- AgBiS2 [R-3m]: r²SCAN+D4 cell volume V (hexagonal axes) 263.0 Å³, number of atoms in the cell 12
- tetragonal Li2SnTe4Zn [I-4]: r²SCAN+rVV10 cell volume V (16 atoms) 494.9 Å³
- orthorhombic GaN3Sr3 [Pnma]: DFT (r2SCAN) cell volume V 479.9 Å³, number of atoms in the cell 28
- SrSiO3 [R-3m]: DFT (r2SCAN) cell volume V (hexagonal axes, 45 atoms) 482.3 Å³
- tetragonal GePaSb [P4/nmm]: DFT (r2SCAN) cell volume V 146.3 Å³, number of formula units Z 2
- CdScPdNi [F-43m]: PET-OMat-S (machine-learned potential) cell volume V (Z = 4) 265.7 Å³, volume per atom 16.61 Å³
- monoclinic Cd3SSeTe [Cm]: DFT (PBE) cell volume V 365.6 Å³, number of formula units Z 2, volume per atom 30.47 Å³
- monoclinic CGeSi6 [Cm]: PET-OMat-S (machine-learned potential) cell volume V 288.2 Å³, number of atoms in the cell 16, volume per atom 18.01 Å³